Simulation summary

| formula | space group | system | theory | remark | net moment [μB/atom] |
|---|---|---|---|---|---|
| FeLiCs₂Br₆ | Fm3̄m, No. 225 | - | r²SCAN+U+rVV10 | - | 0.00 |
| Zr2O3S | Pcca | - | r²SCAN | - | 0.00 |
| FeCo5Li2 | I4/mmm | on the lattice of FeCo5Zn2 | PBEsol | - | 1.25 |
| ZrSrSe₃ | Pnma, No. 62 | - | r²SCAN | - | 0.00 |
| NaCl-type NpTe | - | - | LDA+SOC | - | 1.76 |
| Mo₂SrO₄ | I4₁/amd, No. 141 | - | r²SCAN0 | - | 0.00 |
| GaRuNiV | I4̄m2, No. 119 | - | r²SCAN | - | 0.00 |
| AmPuBa₂O₆ | Fm3̄m, No. 225 | - | r²SCAN | - | 0.00 |
| FeNi6Cu | P-6m2 | - | r²SCAN | - | 0.89 |
| Ir₃RuY₂ | R3̄m, No. 166 | - | r²SCAN | - | 0.14 |
| Sc3BO6 | Pnma | - | r²SCAN | - | 0.00 |
| CoBiBa₂O₆ | I4/mmm, No. 139 | - | r²SCAN+U | - | 0.00 |
| Sn₄RhFeCa₂ | Amm2, No. 38 | - | r²SCAN | - | 0.28 |
| Ir₅CrTi₂ | Pbam, No. 55 | - | r²SCAN | - | 0.38 |
| CuAcSrO₄ | Cmcm, No. 63 | - | r²SCAN | - | 0.00 |
| ReNa₃Br₈ | C222, No. 21 | - | r²SCAN+rVV10 | - | 0.17 |
| Ni3P2Se8 | P-3m1 | - | r²SCAN+rVV10 | - | 0.00 |
| Cr₁₁NiS₁₆ | C2/m, No. 12 | - | r²SCAN | - | 0.36 |
| Zn₂CoTi₃ | P4/mmm, No. 123 | - | r²SCAN | - | 0.24 |
| CuEu₂S₃ | Pnma, No. 62 | - | r²SCAN | - | 2.17 |
| TiK₂Te₃ | C2/m, No. 12 | - | r²SCAN+rVV10 | - | 0.00 |
| GaZnTi₆ | Pmm2, No. 25 | - | r²SCAN | - | 0.00 |
| MnAmOTe2 | C2/m | - | r²SCAN | - | 2.02 |
| VNpInCl₆ | P3̄1c, No. 163 | - | r²SCAN+U | - | 0.00 |
| Ni₅PtCoFe₃ | Pm, No. 6 | - | BEEF-vdW | - | 1.33 |
| IrNdPbLiO₆ | P2₁, No. 4 | - | r²SCAN | 4f moments left out | 0.00 |
| Ga₆Cu₁₁Er₂ | R3̄m, No. 166 | - | r²SCAN | 4f moments left out | 0.00 |
| Tl3Cu2Br2Cl5 | I4/mmm | - | r²SCAN+U+rVV10 | - | 0.00 |
| AgPd₆Rh | C2/m, No. 12 | - | r²SCAN | - | 0.44 |
| InSrBa₂ | P4mm, No. 99 | - | r²SCAN | - | 0.00 |
| Ir₃Cr₂B₅ | Imm2, No. 44 | - | r²SCAN | - | 0.00 |
| K4NaCe3S8 | R-3m | - | r²SCAN+rVV10 | - | 0.00 |